DFT results

According to r2SCAN+U+rVV10, MnCu2I4 (P-42m, #111) has an E(VB) − E(VB−1) in the spin channel of the valence-band maximum of 0.00 eV. At the r2SCAN+U+rVV10 level, CoNa3K3Br8 (R-3m, #166) shows an E(VB) − E(VB−1) in the spin channel of the valence-band maximum of 0.01 eV. At the r2SCAN+U+rVV10 level, FeCuCl4 (P-42c, #112) shows an E(VB) − E(VB−1) in the spin channel of the valence-band maximum of 0.00 eV. At the r2SCAN+U level, Mg30AlVO32 (P4/mmm) shows an E(VB) − E(VB−1) in the spin channel of the valence-band maximum of 1.50 eV. At the r²SCAN level, IrK3Cs2O6 (C2/m, #12) shows an E(VB) − E(VB−1) in the spin channel of the valence-band maximum of 0.00 eV. At the r2SCAN+U level, VTaKO5 (C2/c, #15) shows an E(VB) − E(VB−1) in the spin channel of the valence-band maximum of 0.00 eV. According to r²SCAN, CaMnOSe (Cmc21) has an E(VB) − E(VB−1) in the spin channel of the valence-band maximum of 0.00 eV. At the r2SCAN+rVV10 level, TcCu2KBr8 (P-1, #2) shows an E(VB) − E(VB−1) in the spin channel of the valence-band maximum of 0.09 eV. According to r2SCAN+U, TaUCaO6 (P-31c, #163) has an E(VB) − E(VB−1) in the spin channel of the valence-band maximum of 0.00 eV and an energy distance to the opposite-spin VBM of 1.22 eV. According to r2SCAN+U, TaCrSr4O8 (Cmmm, #65) has an E(VB) − E(VB−1) in the spin channel of the valence-band maximum of 0.00 eV. At the r2SCAN+U+rVV10 level, MnMgPbBr6 (P-31c, #163) shows an E(VB) − E(VB−1) in the spin channel of the valence-band maximum of 0.21 eV. According to r²SCAN, GaAg2NaF8 (C2/m, #12) has an E(VB) − E(VB−1) in the spin channel of the valence-band maximum of 0.05 eV. At the r2SCAN+U level, VLiCl3 (C2/m, #12) shows an E(VB) − E(VB−1) in the spin channel of the valence-band maximum of 0.00 eV. At the r2SCAN+rVV10 level, Gd2TeS2 (P-3m1, #164) shows an E(VB) − E(VB−1) in the spin channel of the valence-band maximum of 0.25 eV. According to r2SCAN+U+rVV10, TiH2I3 (P6_3/mmc, #194) has an E(VB) − E(VB−1) in the spin channel of the valence-band maximum of 0.00 eV. According to r2SCAN+U, MnNbF6 (Fm-3m) has an E(VB) − E(VB−1) in the spin channel of the valence-band maximum of 2.29 eV.